Formula & Space group & Method & Result \\
\hline
rhombohedral SrHf(BO₃)₂ & R3̄, rhombohedral & DFT-r2SCAN & V$_{zz}$(O) -5.58 ×10²¹ V/m²; O-site field-gradient asymmetry parameter 0.98; magnitude of the O quadrupole coupling constant 3.46 MHz; maximum oxygen nuclear quadrupole resonance (NQR) frequency 0.918 MHz \\
orthorhombic AuPdLaSr & Amm2, no. 38 & DFT-r2SCAN & V$_{zz}$(Sr) -2.18 ×10²¹ V/m²; Sr-site field-gradient asymmetry parameter 0.05; magnitude of the Sr quadrupole coupling constant 16.1 MHz; maximum strontium nuclear quadrupole resonance (NQR) frequency 2.68 MHz; V$_{zz}$(La) -3.03 ×10²¹ V/m²; La-site field-gradient asymmetry parameter 0.74 \\
monoclinic C$_{8}$H$_{20}$I$_{4}$N$_{2}$Pb & P2$_{1}$/c, no. 14 & r2SCAN+rVV10 & V$_{zz}$(N) 1.28 ×10²¹ V/m²; N-site field-gradient asymmetry parameter 0.34; magnitude of the N quadrupole coupling constant 0.634 MHz; maximum nitrogen nuclear quadrupole resonance (NQR) frequency 0.529 MHz; V$_{zz}$(Pb) -7.85 ×10²¹ V/m²; Pb-site field-gradient asymmetry parameter 0.21 \\
C3H6BrLiN2 & P21/c & r2SCAN+rVV10 & V$_{zz}$(Li) -0.101 ×10²¹ V/m²; Li-site field-gradient asymmetry parameter 0.44; magnitude of the Li quadrupole coupling constant 0.098 MHz; maximum lithium nuclear quadrupole resonance (NQR) frequency 0.050 MHz; V$_{zz}$(Br) -3.41 ×10²¹ V/m²; Br-site field-gradient asymmetry parameter 0.13 \\
cubic PtV$_{6}$As & Pm-3, no. 200 & DFT-r2SCAN & V$_{zz}$(V) 3.85 ×10²¹ V/m²; V-site field-gradient asymmetry parameter 0.23; magnitude of the V quadrupole coupling constant 4.84 MHz; maximum vanadium nuclear quadrupole resonance (NQR) frequency 1.03 MHz; V$_{zz}$(As) 0.50 ×10²¹ V/m²; As-site field-gradient asymmetry parameter 0.48 \\
monoclinic RhNa$_{2}$KF$_{6}$ & P2$_{1}$/c, no. 14 & DFT-r2SCAN & V$_{zz}$(K) -4.24 ×10²¹ V/m²; K-site field-gradient asymmetry parameter 0.34; magnitude of the K quadrupole coupling constant 6.19 MHz; maximum potassium nuclear quadrupole resonance (NQR) frequency 3.15 MHz; V$_{zz}$(Na) -0.86 ×10²¹ V/m²; Na-site field-gradient asymmetry parameter 0.37 \\
Rb3Y2SbTe6 & C2/m & r2SCAN+rVV10 & V$_{zz}$(Y) 1.00 ×10²¹ V/m²; Y-site field-gradient asymmetry parameter 0.01; V$_{zz}$(Sb) -3.13 ×10²¹ V/m²; Sb-site field-gradient asymmetry parameter 0.01; magnitude of the Sb quadrupole coupling constant 41.1 MHz; maximum antimony nuclear quadrupole resonance (NQR) frequency 12.3 MHz \\
orthorhombic Ga$_{4}$ZnLa & Cmcm, no. 63 & DFT-r2SCAN & V$_{zz}$(La) -2.96 ×10²¹ V/m²; La-site field-gradient asymmetry parameter 0.61; magnitude of the La quadrupole coupling constant 14.7 MHz; maximum lanthanum nuclear quadrupole resonance (NQR) frequency 3.03 MHz; V$_{zz}$(Zn) -0.84 ×10²¹ V/m²; Zn-site field-gradient asymmetry parameter 0.90 \\
monoclinic ZnNiLa$_{3}$ & C2/m, no. 12 & DFT-r2SCAN & V$_{zz}$(Ni) 3.57 ×10²¹ V/m²; Ni-site field-gradient asymmetry parameter 0.73; magnitude of the Ni quadrupole coupling constant 14.0 MHz; maximum nickel nuclear quadrupole resonance (NQR) frequency 7.59 MHz; V$_{zz}$(Zn) -1.20 ×10²¹ V/m²; Zn-site field-gradient asymmetry parameter 0.39 \\
orthorhombic Ga$_{3}$Sc$_{3}$Si & Imm2, no. 44 & DFT-r2SCAN & V$_{zz}$(Si) -1.48 ×10²¹ V/m²; Si-site field-gradient asymmetry parameter 0.56 \\
rhombohedral VKRb$_{2}$I$_{6}$ & R-3, no. 148 & r2SCAN+U+rVV10 & V$_{zz}$(Rb) 1.97 ×10²¹ V/m²; Rb-site field-gradient asymmetry parameter 0.00; magnitude of the Rb quadrupole coupling constant 6.37 MHz; maximum rubidium nuclear quadrupole resonance (NQR) frequency 3.19 MHz; V$_{zz}$(K) 0.74 ×10²¹ V/m²; K-site field-gradient asymmetry parameter 0.00 \\
orthorhombic Ga$_{2}$In$_{8}$Mg & Cmmm, no. 65 & DFT-r2SCAN & V$_{zz}$(Mg) -0.23 ×10²¹ V/m²; Mg-site field-gradient asymmetry parameter 0.86; magnitude of the Mg quadrupole coupling constant 1.10 MHz; maximum magnesium nuclear quadrupole resonance (NQR) frequency 0.298 MHz; V$_{zz}$(Ga) -1.22 ×10²¹ V/m²; Ga-site field-gradient asymmetry parameter 0.23 \\
monoclinic RuCdO$_{4}$ & P2/c, no. 13 & DFT-r2SCAN & V$_{zz}$(Cd) 5.80 ×10²¹ V/m²; Cd-site field-gradient asymmetry parameter 0.80; V$_{zz}$(Ru) -10.1 ×10²¹ V/m²; Ru-site field-gradient asymmetry parameter 0.26; magnitude of the Ru quadrupole coupling constant 112 MHz; maximum ruthenium nuclear quadrupole resonance (NQR) frequency 33.1 MHz \\
orthorhombic Ag$_{5}$PdMg$_{2}$ & Pbam, no. 55 & DFT-r2SCAN & V$_{zz}$(Mg) 0.29 ×10²¹ V/m²; Mg-site field-gradient asymmetry parameter 0.36; magnitude of the Mg quadrupole coupling constant 1.40 MHz; maximum magnesium nuclear quadrupole resonance (NQR) frequency 0.409 MHz; V$_{zz}$(Pd) -5.27 ×10²¹ V/m²; Pd-site field-gradient asymmetry parameter 0.17 \\
monoclinic Pt$_{4}$Rh$_{3}$Ni$_{2}$ & C2/m, no. 12 & DFT-r2SCAN & V$_{zz}$(Ni) -0.85 ×10²¹ V/m²; Ni-site field-gradient asymmetry parameter 0.87; magnitude of the Ni quadrupole coupling constant 3.35 MHz; maximum nickel nuclear quadrupole resonance (NQR) frequency 1.87 MHz \\
triclinic C$_{16}$H$_{22}$La$_{2}$O$_{14}$P$_{4}$ & P-1, no. 2 & r2SCAN+rVV10 & V$_{zz}$(La) -7.80 ×10²¹ V/m²; La-site field-gradient asymmetry parameter 0.84; magnitude of the La quadrupole coupling constant 38.9 MHz; maximum lanthanum nuclear quadrupole resonance (NQR) frequency 7.70 MHz \\
Sc12Ni6Cu & Im-3 & DFT-r2SCAN & V$_{zz}$(Sc) -1.47 ×10²¹ V/m²; Sc-site field-gradient asymmetry parameter 0.65; magnitude of the Sc quadrupole coupling constant 7.84 MHz; maximum scandium nuclear quadrupole resonance (NQR) frequency 1.60 MHz; V$_{zz}$(Ni) -6.82 ×10²¹ V/m²; Ni-site field-gradient asymmetry parameter 0.87 \\
cubic PbRa$_{2}$TeO$_{6}$ & Fm-3m, no. 225 & DFT-r2SCAN & V$_{zz}$(Ra) 0.00 ×10²¹ V/m²; V$_{zz}$(Pb) 0.00 ×10²¹ V/m²; V$_{zz}$(Te) 0.00 ×10²¹ V/m²; V$_{zz}$(O) 11.2 ×10²¹ V/m²; O-site field-gradient asymmetry parameter 0.00; magnitude of the O quadrupole coupling constant 6.91 MHz \\
Am2(CN2)Cl2 & C2/m & DFT-r2SCAN & V$_{zz}$(Cl) 1.23 ×10²¹ V/m²; Cl-site field-gradient asymmetry parameter 0.10; magnitude of the Cl quadrupole coupling constant 2.43 MHz; maximum chlorine nuclear quadrupole resonance (NQR) frequency 1.22 MHz \\
hexagonal PuRb$_{2}$Si$_{3}$O$_{9}$ & P6$_{3}$/m, no. 176 & r2SCAN+U & V$_{zz}$(Rb) 5.67 ×10²¹ V/m²; Rb-site field-gradient asymmetry parameter 0.00; magnitude of the Rb quadrupole coupling constant 18.3 MHz; maximum rubidium nuclear quadrupole resonance (NQR) frequency 9.15 MHz; V$_{zz}$(Si) 3.21 ×10²¹ V/m²; Si-site field-gradient asymmetry parameter 0.91 \\
Y2Ru3Ir & R-3m & DFT-r2SCAN & V$_{zz}$(Y) -0.24 ×10²¹ V/m²; Y-site field-gradient asymmetry parameter 0.00; V$_{zz}$(Ru) -4.98 ×10²¹ V/m²; magnitude of the Ru quadrupole coupling constant 55.4 MHz; maximum ruthenium nuclear quadrupole resonance (NQR) frequency 16.6 MHz \\
rhombohedral Rh$_{3}$Hf$_{2}$Sc$_{2}$ & R-3m, no. 166 & DFT-r2SCAN & V$_{zz}$(Sc) -3.41 ×10²¹ V/m²; Sc-site field-gradient asymmetry parameter 0.00; magnitude of the Sc quadrupole coupling constant 18.2 MHz; maximum scandium nuclear quadrupole resonance (NQR) frequency 3.89 MHz; V$_{zz}$(Hf) 16.2 ×10²¹ V/m²; Hf-site field-gradient asymmetry parameter 0.00 \\
monoclinic tantalum dioxide (TaO$_{2}$) & P2$_{1}$/c, no. 14 & DFT-r2SCAN & V$_{zz}$(Ta) -8.62 ×10²¹ V/m²; Ta-site field-gradient asymmetry parameter 0.68; magnitude of the Ta quadrupole coupling constant 661 MHz; maximum tantalum nuclear quadrupole resonance (NQR) frequency 135 MHz \\
orthorhombic Ga$_{10}$PdLa$_{3}$ & Pmmm, no. 47 & DFT-r2SCAN & V$_{zz}$(Pd) 1.13 ×10²¹ V/m²; Pd-site field-gradient asymmetry parameter 0.52; magnitude of the Pd quadrupole coupling constant 18.0 MHz; maximum palladium nuclear quadrupole resonance (NQR) frequency 5.15 MHz \\